DFT results

Compound; Symmetry; Theory; Result
Cd2SnPbAs4; I-42m; PET-MAD-S 1.6 (machine-learned potential); "elastic stiffness coefficient c44 30.18 GPa; ν_H 0.319; speed of sound (longitudinal, polycrystalline) 3.660 km/s; isotropic aggregate V_S 1.888 km/s; θ_D from the mean sound velocity 204.6 K"
intermetallic Ni4AuGa3; P4/mmm, tetragonal; SevenNet-l3i5 (machine-learned potential); "elastic stiffness coefficient c44 27.20 GPa; ν_H 0.423; speed of sound (longitudinal, polycrystalline) 4.272 km/s; isotropic aggregate V_S 1.559 km/s; θ_D from the mean sound velocity 224.4 K"
strontium gold oxide SrAuO2; P4/mmm, tetragonal; PET-OMAD-S (machine-learned potential); "elastic stiffness coefficient c44 27.10 GPa; ν_H 0.308; speed of sound (longitudinal, polycrystalline) 4.269 km/s; isotropic aggregate V_S 2.247 km/s; θ_D from the mean sound velocity 304.9 K"
intermetallic Ti2Co3Cu; R-3m, rhombohedral; SevenNet-l3i5 (machine-learned potential); "elastic stiffness coefficient c44 43.96 GPa; ν_H 0.365; speed of sound (longitudinal, polycrystalline) 5.961 km/s; isotropic aggregate V_S 2.751 km/s; θ_D from the mean sound velocity 395.7 K"
CsGeSbBr6; P312, trigonal; MACE-MPA-0 (machine-learned potential); "elastic stiffness coefficient c44 3.93 GPa; ν_H 0.330; speed of sound (longitudinal, polycrystalline) 2.192 km/s; isotropic aggregate V_S 1.104 km/s; θ_D from the mean sound velocity 104.7 K"
magnesium mercury selenide MgHg2Se3; P63mc, hexagonal; PBEsol; "elastic stiffness coefficient c44 11.42 GPa; ν_H 0.376; speed of sound (longitudinal, polycrystalline) 3.202 km/s; isotropic aggregate V_S 1.427 km/s; θ_D from the mean sound velocity 157.9 K"
ordered In0.25Ga0.75As0.75Sb0.25; P3m1, trigonal; PET-MAD-S 1.6 (machine-learned potential); "elastic stiffness coefficient c44 27.35 GPa; ν_H 0.260; Vickers hardness predicted by an empirical model 4.961 GPa; speed of sound (longitudinal, polycrystalline) 4.328 km/s; isotropic aggregate V_S 2.466 km/s; θ_D from the mean sound velocity 276.3 K"
ZrGaNi6; P4/mmm; MACE-MPA-0 (machine-learned potential); "elastic stiffness coefficient c44 107.3 GPa; ν_H 0.307; speed of sound (longitudinal, polycrystalline) 5.737 km/s; isotropic aggregate V_S 3.026 km/s; θ_D from the mean sound velocity 434.5 K"